DFT results

Zn12In [I4/mmm, No. 139], Zn-site Ga (site 3 of 3), 4.17% Ga doping by r²SCAN -> density of states within about 0.4 eV of the Fermi level 0.286 states/eV per atom
Ti4AgZn [P4/mmm, No. 123] by LDA -> density of states within about 0.4 eV of the Fermi level 0.856 states/eV per atom
ordered HfS1.25Se0.5Te0.25 [Cm, No. 8], S-site O (site 2 of 5), 1 out of 20 by HSE06+D3(BJ) (remark: doubtful: the average over energy may be far from the value at the Fermi level itself, and can even change the other way) -> density of states within about 0.4 eV of the Fermi level 0.070 states/eV per atom
ordered W0.1Mo0.9 [P4/mmm, No. 123] by r²SCAN -> density of states within about 0.4 eV of the Fermi level 0.587 states/eV per atom
MoReS4 [P-3m1, No. 164], under 1.5 GPa pressure by r²SCAN -> density of states within about 0.4 eV of the Fermi level 0.516 states/eV per atom
Cu17In2 [R-3m, No. 166], In-site Pb, 1 out of 4 by r²SCAN -> density of states within about 0.4 eV of the Fermi level 0.333 states/eV per atom
Ta2PdS6 [C2/m, No. 12], S-site Te (site 2 of 3), 1 out of 18 by MS0 -> density of states within about 0.4 eV of the Fermi level 0.099 states/eV per atom
CoSi (cobalt monosilicide) [Pnma, No. 62] by r²SCAN -> density of states within about 0.4 eV of the Fermi level 0.466 states/eV per atom
Hf2Zr2Al3 [Cmmm, No. 65], neutral C interstitial, calculated in a cell of 28 atoms by HSE06 -> density of states within about 0.4 eV of the Fermi level 0.422 states/eV per atom
Sc3Pt7Si4 [P-1, No. 2] by r2SCAN+rVV10+SOC -> density of states within about 0.4 eV of the Fermi level 0.417 states/eV per atom
SrPd2Ga [P6_3/mmc, No. 194], neutral Sr vacancy, calculated in a cell of 32 atoms by r²SCAN -> density of states within about 0.4 eV of the Fermi level 0.418 states/eV per atom
Ni5Al3 [Cmmm, No. 65] by LDA -> density of states within about 0.4 eV of the Fermi level 0.452 states/eV per atom
ZnSnGePBi [P1, No. 1] by rSCAN -> density of states within about 0.4 eV of the Fermi level 0.158 states/eV per atom
Ti3Cu4SiGe [P-62c, No. 190] by PBEsol -> density of states within about 0.4 eV of the Fermi level 0.527 states/eV per atom, energy relative to the P-6 order 0.983 meV/atom
Pt2Ni2GeTi [P4mm, No. 99] by HSE06 (remark: doubtful: the average over energy may be far from the value at the Fermi level itself, and can even change the other way) -> density of states within about 0.4 eV of the Fermi level 0.282 states/eV per atom
Zr3AlS [Cmcm], Pb substituting for Zr (15-fold site), 1 in 18 by HSE12s+SOC -> density of states within about 0.4 eV of the Fermi level 0.455 states/eV per atom
BaPdGa [P6_3/mmc, No. 194], Ba-site Sr, 12.5% Sr doping by PBEsol -> density of states within about 0.4 eV of the Fermi level 0.741 states/eV per atom
1T-hafnium ditelluride [P-3m1, No. 164], Hf-site Y, 1 out of 9 by N12 (remark: doubtful) -> density of states within about 0.4 eV of the Fermi level 0.250 states/eV per atom
Fe2NiGa [I4/mmm, No. 139], Ga-site Si, 1 out of 9 by PBEsol -> density of states within about 0.4 eV of the Fermi level 0.819 states/eV per atom, spin polarisation near the Fermi level -16.34 %, net spin moment of the cell 39.99 μB, largest spin moment on one atom 2.177 μB
Sr3AuIn3Ge2 [P31m, No. 157] by HSE06 -> density of states within about 0.4 eV of the Fermi level 0.195 states/eV per atom
ordered YTe0.75Se1.25 [Fmm2, No. 42] by HSE06 -> density of states within about 0.4 eV of the Fermi level 0.138 states/eV per atom
RhSn2 [I4/mcm, No. 140], Rh-site Nb, 1 out of 8 by PBEsol -> density of states within about 0.4 eV of the Fermi level 0.416 states/eV per atom
CoNi5Ge2 [Pbam, No. 55] by PBEsol -> density of states within about 0.4 eV of the Fermi level 0.845 states/eV per atom, spin polarisation near the Fermi level -23.77 %, largest spin moment on one atom 0.581 μB
ordered Sn0.5Ge0.5 [P-4m2, No. 115] by PBEsol -> density of states within about 0.4 eV of the Fermi level 0.138 states/eV per atom
Sn3Ge2C7 [P3m1, No. 156] by revTPSS -> density of states within about 0.4 eV of the Fermi level 0.081 states/eV per atom
D022 TaPd3 [I4/mmm, No. 139], Pd-site Re (site 2 of 2), 16.7% Re doping by PBEsol -> density of states within about 0.4 eV of the Fermi level 0.808 states/eV per atom
Co2AgS4 [Fd-3m, No. 227], under 5 GPa pressure by vdW-DF-cx -> density of states within about 0.4 eV of the Fermi level 0.508 states/eV per atom
CaPtP [P-6m2], Ag substituting for Pt, 12.5% Ag by PBEsol -> density of states within about 0.4 eV of the Fermi level 0.391 states/eV per atom
Sr3LiPd3 [Cmcm, No. 63] by LDA -> density of states within about 0.4 eV of the Fermi level 0.416 states/eV per atom
Fe7Al4Ge6 [Im-3m, No. 229] by r²SCAN (remark: doubtful) -> density of states within about 0.4 eV of the Fermi level 0.420 states/eV per atom, spin polarisation near the Fermi level -52.38 %, largest spin moment on one atom 2.026 μB
SrZnSi [P6_3/mmc, No. 194], Si-site Ga, 1 out of 8 by HSE06 -> density of states within about 0.4 eV of the Fermi level 0.190 states/eV per atom
SrRu2GeAs [I4mm, No. 107], neutral As vacancy, calculated in a cell of 25 atoms by PBEsol -> density of states within about 0.4 eV of the Fermi level 0.557 states/eV per atom